DFT results

At the HSE06 + SOC level, holes in trigonal CdZnSeS (P3m1) shows a Seebeck coefficient at 300 K (doping 1e+18 per cm³) of 439 μV/K, a Seebeck coefficient at 300 K (doping 1e+19 per cm³) of 248 μV/K, a Seebeck coefficient at 300 K (doping 1e+20 per cm³) of 104 μV/K and a Seebeck coefficient at 300 K (doping 1e+21 per cm³) of 44 μV/K.

At the r2SCAN + SOC level, electrons in Al(OH)3 (P212121) shows a Seebeck coefficient at 300 K (doping 1e+18 per cm³) of -385 μV/K, a Seebeck coefficient at 300 K (doping 1e+19 per cm³) of -196 μV/K and a Seebeck coefficient at 300 K (doping 1e+20 per cm³) of -60 μV/K.

At the r2SCAN + SOC level, electrons in cubic Cd3BeSe4 (P-43m) shows a Seebeck coefficient at 300 K (doping 1e+18 per cm³) of -246 μV/K, a Seebeck coefficient at 300 K (doping 1e+19 per cm³) of -90 μV/K and a Seebeck coefficient at 300 K (doping 1e+20 per cm³) of -24 μV/K.

At the r2SCAN + SOC level, electrons in monoclinic GaSnF5 (C2/c) shows a Seebeck coefficient at 300 K (doping 1e+18 per cm³) of -521 μV/K, a Seebeck coefficient at 300 K (doping 1e+19 per cm³) of -325 μV/K, a Seebeck coefficient at 300 K (doping 1e+20 per cm³) of -150 μV/K and a Seebeck coefficient at 300 K (doping 1e+21 per cm³) of -56 μV/K.